DFT results

Compound & Symmetry & Method & Result \\
\hline
fcc cobalt & - & LDA & volume of the unit cell (4 atoms) 40.67 Å³ \\
Hg4SSeTe2 & P3m1 & Stillinger-Weber (force field) & volume of the unit cell 239.3 Å³; number of atoms in the cell 8; volume per atom 29.91 Å³ \\
Pd-Ag-Al compound Pd6AgAl2 & Fmmm & r2SCAN & volume of the unit cell (36 atoms) 532.9 Å³; volume per atom 14.80 Å³ \\
scandium vanadium oxide Sc3VO6 & R3 & PET-OMat-S (machine-learned potential) & volume of the unit cell (hexagonal axes, 30 atoms) 349.0 Å³ \\
GaAlN2 & P3m1 & PBE & volume of the unit cell 45.09 Å³; number of atoms in the cell 4; volume per atom 11.27 Å³ \\
Ti3C2Ge & P63/mmc & MACE-MPA-0 (machine-learned potential) & volume of the unit cell 148.1 Å³; number of formula units Z 2; volume per atom 12.34 Å³ \\
copper sulfide Cu7S6 & R-3m & r2SCAN & volume of the unit cell (hexagonal axes, Z = 3) 623.2 Å³ \\
RbIrS2 & R-3m & vdW-DF3-opt1 & volume of the unit cell (hexagonal axes, 12 atoms) 247.7 Å³ \\